DFT results

Q: What does r2SCAN+DMFT at 600 K with no U on the anions, paramagnetic, from the conductivity under 0.5 eV give for Ti<sub>4</sub>ScN<sub>6</sub> (space group Cmcm, No. 63)?
A: The plasma energy from the DMFT conductivity integrated up to 0.5 eV is 2.61 eV.